First-principles data

1. pyrite-type tin dioxide [Pa-3]: GGA-PBE unit cell volume 137.1 Å³, number of formula units Z 4
2. Tc3Sc3Pa [R3m]: r²SCAN unit cell volume (hexagonal axes, Z = 3) 403.2 Å³
3. SnAu9 [C2/m]: r²SCAN unit cell volume (Z = 2) 361.8 Å³, volume per atom 18.09 Å³
4. W2TiHfSi4 [Pmmm]: GGA-PBEsol unit cell volume 118.4 Å³, number of formula units Z 1
5. AgTl3H4 [Imm2]: PET-OMat-S (machine-learned potential) unit cell volume (16 atoms) 296.3 Å³, volume per atom 18.52 Å³
6. MnErSi [Pnma]: GGA-PBE unit cell volume (12 atoms) 215.5 Å³, volume per atom 17.96 Å³
7. quartz (silica) [P3221]: DFT-LDA unit cell volume 110.9 Å³, number of formula units Z 3
8. AlCe2Ge6 [C2/m]: r²SCAN unit cell volume (36 atoms) 769.7 Å³